First-principles data

* SrCaBiH (P4/nmm): HSE06 with spin-orbit coupling difference between the direct and fundamental band gaps (HSE06+SOC) 0.53 eV, decrease in the HSE06 bandgap on including SOC 0.38 eV
* SrAlGeH (P3m1): HSE06 with spin-orbit coupling difference between the direct and fundamental band gaps (HSE06+SOC) 0.40 eV, decrease in the HSE06 bandgap on including SOC 0.07 eV
* SnGeSe3 (Cmc21): HSE06 with spin-orbit coupling difference between the direct and fundamental band gaps (HSE06+SOC) 0.13 eV, decrease in the HSE06 bandgap on including SOC 0.09 eV